{"formula": "Mg₂NiGeO₅", "sg": "Cm, monoclinic", "xc": "r²SCAN", "magnetic moment per atom [Bohr magnetons per atom]": 0.0}
{"formula": "Na₃HO", "sg": "P6₃mc, hexagonal", "xc": "rev-vdW-DF2", "magnetic moment per atom [Bohr magnetons per atom]": 0.0}
{"formula": "Cs3Cr2I3Br6", "sg": "R3m", "xc": "GGA-PBE", "magnetic moment per atom [Bohr magnetons per atom]": 0.0}
{"formula": "Na3P7", "sg": "R3c", "xc": "r²SCAN+rVV10", "magnetic moment per atom [Bohr magnetons per atom]": 0.0}
{"formula": "LiNbO3", "sg": "Cmme", "xc": "r²SCAN", "magnetic moment per atom [Bohr magnetons per atom]": 0.0}
{"formula": "Cs₂CuIr(CN)₆", "sg": "Fm3̄m, cubic", "xc": "r²SCAN+rVV10", "magnetic moment per atom [Bohr magnetons per atom]": 0.0}
{"formula": "LiLuSn₂N₄", "sg": "P2/m, monoclinic", "xc": "r²SCAN", "magnetic moment per atom [Bohr magnetons per atom]": 0.0}
{"formula": "CoPt₃O₆", "sg": "Cmmm, orthorhombic", "xc": "HSE", "magnetic moment per atom [Bohr magnetons per atom]": 0.0}